First-principles data

PBEsol run on scandium gallium aluminum nitride (Sc2GaAlN4) in C2/m, (010) slab, 6.1 Å thick finished: surface ionisation energy = 4.0 eV
N12-SX run on SrAuAs in P-6m2, (11-20) surface, 4.4 Å film (remark: doubtful: this k-mesh is coarse for a metal) finished: surface ionisation energy = 3.5 eV
HSE06 run on barium strontium tantalum oxide (Ba3SrTa2O9) in P-3m1, (0001) slab, top layer a half layer of Sr, then Ba, from the bulk band edges finished: surface ionisation energy = 3.4 eV
HSE06 run on Hg(OH)F (mercury hydroxyfluoride) in P212121, (100) slab, top layer a half layer of Hg, then H, from the bulk band edges finished: surface ionisation energy = 7.4 eV
r2SCAN run on BaBe2Si2O7 in Pmn21, (010) surface finished: surface ionisation energy = 6.4 eV
r2SCAN run on Sc3WO7 in C2221, (011) surface finished: surface ionisation energy = 4.0 eV
r2SCAN run on Ca5(AsO4)3F (calcium arsenate fluoride) in P-1, (100) slab, top layer a half layer of Ca, then O, from the bulk band edges finished: surface ionisation energy = 6.8 eV
r2SCAN run on Na2Se2O7(100) surface in C2/c finished: surface ionisation energy = 7.9 eV
HSE06 run on AcOH(10-10) surface in R-3m, 6.0 Å thick finished: surface ionisation energy = 4.4 eV
r2SCAN run on magnesium cadmium oxide (MgCd2O3) in Cmcm, (001) slab finished: surface ionisation energy = 5.2 eV
HSE06 run on orthorhombic lanthanum copper oxide(110) surface, top layer Cu, then La, from the bulk band edges finished: surface ionisation energy = 5.2 eV
LDA run on CuBSSe(010) surface in Cc, 14.4 Å thick finished: surface ionisation energy = 5.4 eV
r2SCAN run on yttrium scandium nitride (Y2ScN3) in Immm, (010) slab, top layer Y2ScN3, then Y2ScN3, from the bulk band edges finished: surface ionisation energy = 3.4 eV
HISS run on Zn4MgSe4Te(010) surface in Cm, 8.2 Å thick finished: surface ionisation energy = 6.6 eV
HSE06 run on LaSi2P6 in Cmc21, (130) surface, ending in 3 P over LaSiP2, LaSiP, P, 3 P, P, LaP, P, LaSiP, Si2P2, SiP, P, SiP, P, SiP3, SiP3, P, SiP, P, SiP, Si2P2, LaSiP, P, LaP, P, 3 P, P, LaSiP, LaSiP2, 3 P and P, from the bulk band edges finished: surface ionisation energy = 5.0 eV
r2SCAN run on tantalum vanadium oxide (TaVO5) in P21/c, (100) slab, top layer O, then V and 2 O, from the bulk band edges finished: surface ionisation energy = 8.8 eV
HSE06 run on IrP2 (iridium diphosphide) in P21/c, (001) slab, top layer P, then P and Ir, from the bulk band edges finished: surface ionisation energy = 5.6 eV
HSE06 run on BeS (beryllium sulphide) in P63mc, (11-20) slab, top layer BeS, then BeS, from the bulk band edges finished: surface ionisation energy = 7.1 eV
r²SCAN+rVV10 run on GeNTe in C2/m, (023) surface, ending in N over N, N, half a plane of Te and N, from the bulk band edges finished: surface ionisation energy = 4.2 eV
r2SCAN run on barium iron fluoride (BaFeF4) in Cmc21, (010) slab finished: surface ionisation energy = 3.6 eV
r²SCAN+rVV10 run on magnesium lutetium titanium oxide (MgLu2TiO6) in P21/c, (010) slab, 11.1 Å thick finished: surface ionisation energy = 6.4 eV
HSE06 run on LaAgOS (lanthanum silver oxysulfide) in P4/nmm, (101) slab, top layer S, then AgO, from the bulk band edges finished: surface ionisation energy = 5.8 eV
LDA run on CdO (cadmium(II) oxide), thin film exposing the (101) face, around 10 angstroms thick, outermost cadmium swapped out for magnesium finished: ionisation energy = 5.6 eV
HSE06 run on yttrium silver hafnium sulfide (YAgHfS4) in Imma, (001) slab, top layer Hf2S4, then Ag, from the bulk band edges finished: surface ionisation energy = 6.3 eV